crystal  space group  functional  result
Ag3PS4  Pmn21, no. 31  r2SCANh  unit-cell volume (Z = 2) 345.1 Å³; volume per atom 21.57 Å³
Li2TeO4  R-3c, no. 167  r2SCAN  unit-cell volume (hexagonal axes) 1378 Å³; number of formula units Z 18
Er2S3  Pnma, no. 62  r2SCAN  unit-cell volume 417.8 Å³; number of formula units Z 4
MgCo4Ge3  R3, no. 146  r2SCAN  unit-cell volume (hexagonal axes) 297.6 Å³; number of atoms in the cell 24
ZrTaAlC  P-6m2, no. 187  r2SCAN  unit-cell volume 125.0 Å³; number of atoms in the cell 8
CaMgLuWO6  Cm, no. 8  HSE06  unit-cell volume 244.1 Å³; number of formula units Z 2; volume per atom 12.21 Å³
PbAs2O6  P-31m, no. 162  PBEsol  unit-cell volume 114.5 Å³; number of formula units Z 1
VRh3  P63/mmc, no. 194  PET-OMat-S (machine-learned potential)  unit-cell volume (Z = 2) 109.6 Å³
LaIrSb  I41md  MACE-MPA-0 (machine-learned potential)  unit-cell volume 308.1 Å³; number of formula units Z 4
W3V2C5  P-6m2  r2SCAN+SOC  unit-cell volume (Z = 1) 99.63 Å³
BeMg3SeTeS2  Cm  PBEsol  unit-cell volume (Z = 2) 374.5 Å³
Be3SiO4  C222  r2SCAN  unit-cell volume 272.3 Å³; number of formula units Z 4